Simulation summary

r2SCAN gives ScCo$_4$Ni [F-43m] a formation energy of -0.09 eV per atom.
PBEsol gives LaOs$_2$Si$_2$ [I4/mmm] (constrained to the LaCo$_2$Si$_2$ lattice) a density of states within about 0.2 eV of the Fermi energy of 0.535 states/eV per atom.